Computed values

When tetragonal Au2Cu4Pt (space group No. 139) is calculated with r2SCAN, the D(EF) is 0.31 per eV per atom.
We ran r2SCAN on cubic NiS4Zr2 (space group No. 227) and found that its D(EF) is 0.22 per eV per atom.
When hexagonal CSiTa2 (space group No. 194) is calculated with r2SCAN, the D(EF) is 0.28 per eV per atom.
When Y2Ir7 (space group R-3m) is calculated with r2SCAN, the D(EF) is 0.80 per eV per atom.
We ran r2SCAN+rVV10 on tetragonal Ge5SbTe4 (space group No. 139) and found that its D(EF) is 0.28 per eV per atom.
When Ca2Ni4CuGe3 (space group P-4m2) is calculated with r2SCAN, the D(EF) is 0.59 per eV per atom.
When tetragonal Pt4SrZn8 (space group No. 139) is calculated with r2SCAN, the D(EF) is 0.35 per eV per atom.
When KScCu2P2 (space group P-3m1) is calculated with r2SCAN, the D(EF) is 0.19 per eV per atom.
When cubic HfNiPdZn (space group No. 216) is calculated with r2SCAN, the D(EF) is 0.54 per eV per atom.
When orthorhombic Au3Sn5Sr2 (space group No. 72) is calculated with r2SCAN, the D(EF) is 0.37 per eV per atom.
We ran r2SCAN on Sc3MnSi3 (space group C2/m) and found that its D(EF) is 0.56 per eV per atom.
When tetragonal InMg2Pt (space group No. 123) is calculated with r2SCAN, the D(EF) is 0.26 per eV per atom.
When hexagonal LiPt (space group No. 187) is calculated with r2SCAN, the D(EF) is 0.28 per eV per atom.
When orthorhombic AgGe2SiSr2 (space group No. 69) is calculated with r2SCAN, the D(EF) is 0.14 per eV per atom.
We ran r2SCAN on hexagonal InMgSm (space group No. 189) and found that its D(EF) is 0.13 per eV per atom.
When monoclinic Al3Cr (space group No. 12) is calculated with r2SCAN, the D(EF) is 0.38 per eV per atom.
We ran r2SCAN on orthorhombic AuNTi3 (space group No. 63) and found that its D(EF) is 0.70 per eV per atom.
When Ca3Zn8Al3 (space group Immm) is calculated with r2SCAN, the D(EF) is 0.36 per eV per atom.
We ran r2SCAN on tetragonal AcNPRu (space group No. 129) and found that its D(EF) is 0.26 per eV per atom.
When tetragonal AsHPaRu (space group No. 129) is calculated with r2SCAN, the D(EF) is 0.63 per eV per atom.
When tetragonal CrCuPt2 (space group No. 123) is calculated with r2SCAN, the D(EF) is 0.45 per eV per atom.
We ran r2SCAN on orthorhombic AgCa6Zn5 (space group No. 65) and found that its D(EF) is 0.63 per eV per atom.
We ran r2SCAN on tetragonal N5Y4Zr (space group No. 87) and found that its D(EF) is 0.15 per eV per atom.
We ran r2SCAN on rhombohedral Nb3PdS6 (space group No. 148) and found that its D(EF) is 0.73 per eV per atom.
When monoclinic Cr2Mo3V4 (space group No. 12) is calculated with r2SCAN, the D(EF) is 0.67 per eV per atom.
We ran r2SCAN on FeS4Yb2 thiospinel and found that its D(EF) is 1.01 per eV per atom.
When trigonal CGe2OTi4 (space group No. 164) is calculated with r2SCAN, the D(EF) is 0.48 per eV per atom.
When triclinic Cu2FeO24P6Ti3 (space group No. 1) is calculated with r2SCAN+U, the D(EF) is 0.27 per eV per atom.
We ran r2SCAN on orthorhombic InMg2Sr (space group No. 63) and found that its D(EF) is 0.58 per eV per atom.
We ran r2SCAN on Y3RuAl3Ge2 (space group P-62m) and found that its D(EF) is 0.26 per eV per atom.
We ran r2SCAN+U on rhombohedral Fe3NbO24P6 (space group No. 146) and found that its D(EF) is 0.26 per eV per atom.
When orthorhombic Ir2ZnZr3 (space group No. 51) is calculated with r2SCAN, the D(EF) is 0.39 per eV per atom.